DFT results

Within PBEsol, Mg3ZnO4 [P-43m] is found to have a unit cell volume of 95.08 Å³ and a number of formula units Z of 1.
Within LDA, La2Cu2Sn [Cmmm] is found to have a volume of the unit cell of 228.7 Å³ and a number of formula units Z of 2.
Within r²SCAN+U, Mg31NiO32 [Pm-3m] is found to have a cell volume V (64 atoms) of 593.9 Å³.
Within optPBE-vdW, lead diselenide [I4/mcm] is found to have a volume of the conventional unit cell (Z = 4) of 338.5 Å³.
Within HSE06+D3, K2Sn2S5 [C2/c] is found to have a cell volume V of 906.1 Å³ and a number of atoms in the cell of 36.
NbSiSb [P4/nmm] was studied in rev-vdW-DF2, where its cell volume equals 110.0 Å³, its number of atoms in the cell equals 6 and its volume per atom equals 18.33 Å³.
YHf2Ir2 [Fmmm] was studied in HSE06, where its unit cell volume (20 atoms) equals 433.7 Å³ and its volume per atom equals 21.68 Å³.
rocksalt yttrium bismuthide was studied in r2SCAN, where its volume of the conventional unit cell (Z = 4) equals 252.6 Å³.
V4FeS8 [F-43m] was studied in r2SCAN, where its volume of the conventional unit cell (Z = 4) equals 927.8 Å³ and its volume per atom equals 17.84 Å³.
Within PBEsol, zinc-blende AlP [F-43m] is found to have a unit cell volume (8 atoms) of 163.6 Å³.
Within GAM, Ba3MoN3 [Cmcm] is found to have a volume of the conventional unit cell (Z = 4) of 664.4 Å³.
Within PBEsol, Fe2NiW [P4/mmm] is found to have a unit cell volume of 45.80 Å³, a number of formula units Z of 1 and a volume per atom of 11.45 Å³.